{"compound": "monoclinic SrLaFeSnO6", "space_group": "P21, no. 4", "method": "r²SCAN+U", "density [g/cm^3]": 6.44, "signed distance to the hull of all other phases (positive above) [meV per atom]": 21}
{"compound": "Hf–La–O–N glass (23 at.% Hf, 16 at.% La, 43.3 at.% O and 17.7 at.% N)", "method": "r²SCAN+rVV10", "remark": "a learned potential made the glass", "density [g/cm^3]": 8.072, "E-modulus [GPa]": 109.050, "⟨CN_cation⟩": 6.025, "average bond length [angstrom]": 2.285, "per-atom formation energy [eV per atom]": -3.100}
{"compound": "tetragonal InTiWN2", "space_group": "P4/nmm, no. 129", "method": "DFT-r2SCAN", "density [g/cm^3]": 9.54, "energy of cohesion [eV per atom]": 5.63, "N(E_F) [per eV per atom]": 0.47}
{"compound": "monoclinic HfZrTaTeSe5", "space_group": "Cm, no. 8", "method": "r²SCAN+D3(BJ)", "density [g/cm^3]": 7.124, "average distance from each atom to its closest neighbor [angstrom]": 2.645, "cell parameter a [angstrom]": 14.32, "unit-cell parameter b [angstrom]": 3.695, "cell length c [angstrom]": 9.009, "β (conventional cell) [deg]": 107.9}
{"compound": "FeCo9", "space_group": "P4/m", "method": "DFT-r2SCAN", "density [g/cm^3]": 8.92, "energy of cohesion [eV per atom]": 4.73, "N(E_F) [per eV per atom]": 0.67}
{"compound": "tetragonal KHgCdGaPo4", "space_group": "I-4, no. 82", "method": "HSE06+D3", "density [g/cm^3]": 7.73, "signed distance to the hull of all other phases (positive above) [meV per atom]": 113}
{"compound": "monoclinic Pt12(BF4)(PO4)(SO4)10", "space_group": "P2, no. 3", "method": "DFT-r2SCAN", "density [g/cm^3]": 5.87, "signed distance to the hull of all other phases (positive above) [meV per atom]": 54, "energy of cohesion [eV per atom]": 4.37}
{"compound": "orthorhombic Zr2PtNiSi4", "space_group": "Cmc21, no. 36", "system": "Cmc21 order with 100% unlike pairs", "method": "DFT-r2SCAN", "density [g/cm^3]": 7.175, "average distance from each atom to its closest neighbor [angstrom]": 2.494, "cell parameter a [angstrom]": 6.103, "unit-cell parameter b [angstrom]": 13.80, "cell length c [angstrom]": 6.032}
{"compound": "orthorhombic Ag2TiSe3", "space_group": "Imm2, no. 44", "method": "DFT-r2SCAN", "density [g/cm^3]": 5.336, "average distance from each atom to its closest neighbor [angstrom]": 2.465, "cell parameter a [angstrom]": 4.182, "unit-cell parameter b [angstrom]": 12.27, "cell length c [angstrom]": 6.072, "average distance from the Ti site to its 4 nearest neighbors [angstrom]": 2.417}
{"compound": "rhombohedral Pb3As2", "space_group": "R-3m, no. 166", "system": "no spin", "method": "r²SCAN+rVV10", "density [g/cm^3]": 8.94, "energy of cohesion [eV per atom]": 3.19, "N(E_F) [per eV per atom]": 0.167}
{"compound": "2H-LiNbSe2", "method": "r²SCAN+rVV10", "density [g/cm^3]": 5.96, "signed distance to the hull of all other phases (positive above) [meV per atom]": -33, "energy of cohesion [eV per atom]": 4.70}
{"compound": "amorphous Al68Si26Ti6 oxide", "method": "a learned potential", "density [g/cm^3]": 2.755, "number density [atoms/nm³]": 80.116, "⟨CN_cation⟩": 4.363}
{"compound": "HoCuO2", "space_group": "P21/c", "method": "r²SCANh", "density [g/cm^3]": 8.03}
{"compound": "trigonal ZnGaN2", "space_group": "P3m1, no. 156", "method": "DFT-r2SCAN", "density [g/cm^3]": 5.42, "signed distance to the hull of all other phases (positive above) [meV per atom]": 48, "energy of cohesion [eV per atom]": 3.76, "N(E_F) [per eV per atom]": 0.03}
{"compound": "CaHf2O2N2", "space_group": "R-3m", "method": "rev-vdW-DF2", "density [g/cm^3]": 8.70, "signed distance to the hull of all other phases (positive above) [meV per atom]": 131}
{"compound": "trigonal Ti4Si2N7", "space_group": "P-3m1, no. 164", "method": "DFT-PBEsol", "density [g/cm^3]": 4.48, "signed distance to the hull of all other phases (positive above) [meV per atom]": 52, "N(E_F) [per eV per atom]": 0.25}
{"compound": "tetragonal Na4MnO4", "space_group": "P-421c, no. 114", "method": "r²SCAN+U", "density [g/cm^3]": 2.98, "signed distance to the hull of all other phases (positive above) [meV per atom]": 103}
{"compound": "tetragonal AlSi2Bi", "space_group": "I4/mmm, no. 139", "method": "r²SCAN+rVV10", "density [g/cm^3]": 5.37, "signed distance to the hull of all other phases (positive above) [meV per atom]": 379, "energy of cohesion [eV per atom]": 3.60, "N(E_F) [per eV per atom]": 0.40}
{"compound": "amorphous Zr68P19Si8Pt5", "method": "DFT-r2SCAN", "remark": "a learned potential made the glass", "density [g/cm^3]": 6.650, "mean coordination number ⟨r⟩": 11.763, "average bond length [angstrom]": 3.053, "per-atom formation energy [eV per atom]": -0.783}
{"compound": "triclinic Na2InGaGe4N8", "space_group": "P1, no. 1", "method": "r²SCAN+rVV10", "density [g/cm^3]": 5.35, "signed distance to the hull of all other phases (positive above) [meV per atom]": 42, "energy of cohesion [eV per atom]": 4.27}
{"compound": "hexagonal Ho5Si3B", "space_group": "P63/mcm, no. 193", "method": "DFT-r2SCAN", "density [g/cm^3]": 7.78}
{"compound": "amorphous Ge37Te34Se29", "method": "r²SCAN+rVV10", "remark": "a learned potential made the glass", "density [g/cm^3]": 4.880, "E-modulus [GPa]": 20.368, "mean coordination number ⟨r⟩": 2.733, "average bond length [angstrom]": 2.533, "per-atom formation energy [eV per atom]": -0.061}
{"compound": "monoclinic Sr2V3O9", "space_group": "Cc, no. 9", "method": "r²SCAN+rVV10", "density [g/cm^3]": 4.30, "signed distance to the hull of all other phases (positive above) [meV per atom]": -7, "energy of cohesion [eV per atom]": 6.16}
{"compound": "rhombohedral Sr2P", "space_group": "R-3m, no. 166", "method": "DFT-r2SCAN", "density [g/cm^3]": 2.75, "signed distance to the hull of all other phases (positive above) [meV per atom]": 44, "energy of cohesion [eV per atom]": 3.35, "N(E_F) [per eV per atom]": 0.32}
{"compound": "tetragonal Li2HgSnSe4", "space_group": "I-42m, no. 121", "method": "r²SCAN+rVV10", "density [g/cm^3]": 5.24, "signed distance to the hull of all other phases (positive above) [meV per atom]": -12, "energy of cohesion [eV per atom]": 3.07, "experiment": "Li2HgSnSe4 (Pmn21): density 5.219 g/cm³ (single crystal, calculated from X-ray cell)"}
{"compound": "amorphous Ge31As28Se41", "method": "r²SCAN+rVV10", "remark": "a learned potential made the glass", "density [g/cm^3]": 4.57}
{"compound": "tetragonal IrIn6", "space_group": "P4/mmm, no. 123", "method": "DFT-r2SCAN", "remark": "elastically unstable", "density [g/cm^3]": 8.68}
{"compound": "L21 Co2TiSn", "method": "DFT-r2SCAN", "density [g/cm^3]": 8.50, "signed distance to the hull of all other phases (positive above) [meV per atom]": -68, "energy of cohesion [eV per atom]": 4.72, "N(E_F) [per eV per atom]": 0.21, "experiment": "density 8.49 g/cm³ (AlCu2Mn type, X-ray density)"}
{"compound": "amorphous Co76Zr13Fe11", "method": "DFT-r2SCAN", "remark": "a learned potential made the glass", "density [g/cm^3]": 8.365, "per-atom formation energy [eV per atom]": -0.002}
{"compound": "trigonal Tl2AgIrCl6", "space_group": "P-3m1, no. 164", "method": "DFT-HSE06", "density [g/cm^3]": 5.165, "average distance from each atom to its closest neighbor [angstrom]": 2.571, "cell parameter a [angstrom]": 7.070, "cell length c [angstrom]": 6.844, "average distance from the Tl site to its 9 nearest neighbors [angstrom]": 3.448}
{"compound": "amorphous Ge19Sn15Te66", "method": "r²SCAN+rVV10", "remark": "a learned potential made the glass", "density [g/cm^3]": 5.713, "E-modulus [GPa]": 23.675, "mean coordination number ⟨r⟩": 2.810, "average bond length [angstrom]": 2.818, "per-atom formation energy [eV per atom]": -0.013}
{"compound": "monoclinic HfTiSbSe6", "space_group": "C2/m, no. 12", "method": "r²SCAN+rVV10", "density [g/cm^3]": 5.95, "signed distance to the hull of all other phases (positive above) [meV per atom]": 37, "energy of cohesion [eV per atom]": 4.40}